DFT results

Formula & Space group & Theory & Result \\
\hline
NaFe$_{47}$Ge$_{16}$ & I4/mmm & DFT-r2SCAN & unit-cell volume 1588 Å³; number of atoms in the cell 128; volume per atom 12.41 Å³ \\
MnNi$_5$Ag$_6$ & Immm & DFT-PBEsol & unit-cell volume (Z = 2) 329.8 Å³ \\
Ti$_3$W$_4$ & R$\bar{3}$m & PET-OMAD-S (machine-learned potential) & unit-cell volume (hexagonal axes) 329.3 Å³; number of formula units Z 3 \\
Cd$_5$Zn$_3$Se$_6$Te$_2$ & R3m & PET-MAD-S 1.6 (machine-learned potential) & unit-cell volume (hexagonal axes, 48 atoms) 1341 Å³ \\
Cu$_2$AlGaTe$_4$ & I$\bar{4}$ & r2SCAN-L & unit-cell volume (16 atoms) 439.8 Å³ \\
Ag$_2$ZnSiSe$_4$ & I$\bar{4}$ & r2SCAN+rVV10 & unit-cell volume 379.7 Å³; number of atoms in the cell 16 \\
MgSnO$_2$F$_2$ & Pmma & DFT-r2SCAN & unit-cell volume (24 atoms) 280.3 Å³ \\
Ag$_{26}$CrF$_{27}$ & Fm$\bar{3}$m & DFT-r2SCAN & unit-cell volume 3203 Å³; number of atoms in the cell 216 \\
CsLiPt & P4/nmm & DFT-r2SCAN & unit-cell volume 161.6 Å³; number of atoms in the cell 6 \\
Li$_3$AgS$_2$ & Ibam & DFT-r2SCAN & unit-cell volume 413.8 Å³; number of formula units Z 4 \\
zinc-blende HgSe & F-43m & DFT (LDA) & unit-cell volume (8 atoms) 224.1 Å³ \\
Heusler LiNi$_2$Ge & - & DFT-PBE & unit-cell volume 183.5 Å³; number of formula units Z 4 \\
ZrTiNi$_2$Ge$_2$ & P$\bar{4}$m2 & DFT-r2SCAN & unit-cell volume 94.81 Å³; number of formula units Z 1; volume per atom 15.80 Å³ \\
holmium gallium garnet (Ho$_3$Ga$_5$O$_{12}$) & - & DFT-r2SCAN & unit-cell volume (Z = 8) 1830 Å³ \\
Zr$_2$CN & P4/mmm & DFT (LDA) & unit-cell volume (4 atoms) 48.40 Å³ \\
Bi$_2$MnTe$_4$ & R$\bar{3}$m & vdW-DF-cx & unit-cell volume (hexagonal axes, 21 atoms) 646.8 Å³ \\
Cs$_3$YbBr$_6$ & P4$_2$/m & r2SCAN+rVV10 & unit-cell volume (Z = 2) 744.4 Å³ \\
MoO3 & P2/c & DFT-r2SCAN & unit-cell volume 216.6 Å³; number of atoms in the cell 16; volume per atom 13.54 Å³ \\
InBN2 & R3m & AM05 & unit-cell volume (hexagonal axes, Z = 3) 126.6 Å³ \\
Sb4(CO4)(PO4)3 & Cm & vdW-DF-cx & unit-cell volume (48 atoms) 610.1 Å³ \\
beta-MoB & Cmcm & DFT-r2SCAN & unit-cell volume 82.40 Å³; number of atoms in the cell 8 \\
CrB3 & R-3m & DFT (LDA) & unit-cell volume (hexagonal axes) 182.9 Å³; number of atoms in the cell 24; volume per atom 7.620 Å³ \\
CsTa₄S₈ & R3̄m, rhombohedral & r2SCAN+rVV10 & unit-cell volume (hexagonal axes) 1037 Å³; number of formula units Z 3 \\
WPd3Cu2 & P4/mmm & r2SCAN+SOC & unit-cell volume 83.06 Å³; number of atoms in the cell 6 \\